Task: estimate the r2SCAN meta-GGA result for Pd₉Ag₂Au in P4/mmm, No. 123.
Answer: plasma frequency 5.87 eV, rms Fermi velocity 4.41 ×10⁵ m/s, resistivity times mean free path 7.99 ×10⁻¹⁶ Ω m², lowest plasma frequency 5.81 eV, highest plasma frequency 5.90 eV and resistivity times mean free path along best axis 7.95 ×10⁻¹⁶ Ω m²

Q: What does r2SCAN meta-GGA give for ZrMnAl in Amm2, No. 38?
A: The plasma frequency is 2.09 eV, the rms Fermi velocity is 2.27 ×10⁵ m/s, the resistivity times mean free path is 27.9 ×10⁻¹⁶ Ω m², the lowest plasma frequency is 1.77 eV, the highest plasma frequency is 2.28 eV and the resistivity times mean free path along best axis is 24.9 ×10⁻¹⁶ Ω m².

Task: estimate the r2SCAN+rVV10 result for Sr₂Pd₃Bi₂ in C2/m, No. 12.
Answer: plasma frequency 3.56 eV, rms Fermi velocity 5.20 ×10⁵ m/s, resistivity times mean free path 21.8 ×10⁻¹⁶ Ω m², lowest plasma frequency 2.22 eV, highest plasma frequency 4.61 eV and resistivity times mean free path along best axis 14.4 ×10⁻¹⁶ Ω m²

Q: What does r2SCAN+U give for Tl₂Pu₂Br₇ in Cmmm, No. 65?
A: The plasma frequency is 0.31 eV, the rms Fermi velocity is 0.38 ×10⁵ m/s, the resistivity times mean free path is 221 ×10⁻¹⁶ Ω m², the lowest plasma frequency is 0.06 eV, the highest plasma frequency is 0.48 eV and the resistivity times mean free path along best axis is 103 ×10⁻¹⁶ Ω m².